Simulation summary

With r2SCAN+rVV10, we obtain for C20H17O2P (Cc) an electrons per atom (filled shells, O 2p) of 4.8 and a band centre from the valence band top (filled shells, O 2p) of -2.41 eV. Calculations on Ge12P3Si17 (P1) with r2SCAN yield an electrons per atom (filled shells, P 3p) of 3.6 and a band centre from the Fermi level (filled shells, P 3p) of -5.05 eV.